With phonons alone in r2SCAN, at 300 K, we obtain for ThCr2Si2-type BaRu2As2 (space group I4/mmm, tetragonal) a r2SCAN electron mean free path at 300 K of 9.9 nm.